{"compound": "AgZnAlTe₃", "space_group": "Cm", "method": "r2SCAN+rVV10", "net magnetic moment per formula unit [μB]": 0.00}